Calculated properties

Compound & Symmetry & Theory & Result \\
\hline
orthorhombic CaPRu$_{2}$Si & Fmm2 & r2SCAN & unit cell volume (20 atoms) 327.1 Å³ \\
orthorhombic Co$_{2}$La$_{5}$Zn$_{2}$ & Cmce & r2SCAN & unit cell volume (36 atoms) 936.4 Å³ \\
orthorhombic Co$_{3}$ErSi$_{2}$ & Imma & r2SCAN & unit cell volume 314.2 Å³; number of formula units Z 4 \\
MgZnO2 & Pmn21 & PBEsol & unit cell volume 94.86 Å³; number of formula units Z 2; volume per atom 11.86 Å³ \\
cubic BaCu$_{4}$La$_{3}$O$_{12}$ & Im$\bar{3}$ & r2SCAN & unit cell volume (40 atoms) 462.0 Å³; volume per atom 11.55 Å³ \\
trigonal SeTe$_{5}$Zn$_{6}$ & P31m & MACE-MPA-0 (machine-learned potential) & unit cell volume 345.0 Å³; number of formula units Z 1; volume per atom 28.75 Å³ \\
rhombohedral Ba$_{7}$Bi$_{2}$O$_{12}$ & R32 & r2SCAN+rVV10 & unit cell volume (hexagonal axes, Z = 3) 1175 Å³ \\
CdI2-type Cl$_{2}$Mg & - & r2SCAN+rVV10 & unit cell volume (3 atoms) 66.24 Å³ \\